Compound & Symmetry & Method & Result \\
\hline
Co2NiSi6 & P-3m1 & SevenNet-0 (machine-learned potential) & unit cell volume 117.1 Å³; number of formula units Z 1; volume per atom 13.01 Å³ \\
Hf2Au3Cu & P4mm & PBEsol & unit cell volume (6 atoms) 103.3 Å³; volume per atom 17.21 Å³ \\
MgZn$_{3}$O$_{4}$ & R-3m, no. 166 & rigid-ion Morse (force field) & unit cell volume (hexagonal axes, 24 atoms) 220.0 Å³ \\
hexagonal diamond silicon & P6$_{3}$/mmc, no. 194 & r2SCAN & unit cell volume (4 atoms) 80.46 Å³ \\
erbium aluminum borate & R32, no. 155 & PBE & unit cell volume (hexagonal axes, 60 atoms) 551.4 Å³ \\
Ti$_{2}$Ta$_{5}$ & I4/mmm, no. 139 & PET-OMAD-S (machine-learned potential) & unit cell volume (Z = 2) 242.0 Å³; volume per atom 17.29 Å³ \\
CaAg$_{2}$SiSe$_{4}$ & I222, no. 23 & r²SCAN+D3(BJ) & unit cell volume 379.4 Å³; number of atoms in the cell 16 \\
Ag$_{2}$SnH$_{6}$ & P-3m1, no. 164 & r²SCAN+SOC & unit cell volume (9 atoms) 122.3 Å³ \\
TiW2RuN2 & Imm2 & r²SCAN+SOC & unit cell volume (Z = 2) 141.7 Å³; volume per atom 11.81 Å³ \\
CdZn$_{4}$SeTe$_{4}$ & Cm, no. 8 & r2SCAN & unit cell volume 572.6 Å³; number of formula units Z 2; volume per atom 28.63 Å³ \\
MgCd$_{2}$ZnS$_{4}$ & P3m1, no. 156 & SevenNet-l3i5 (machine-learned potential) & unit cell volume (8 atoms) 191.2 Å³ \\
CoPd$_{2}$Pt$_{2}$ & P2/m, no. 10 & r2SCAN & unit cell volume (10 atoms) 145.4 Å³ \\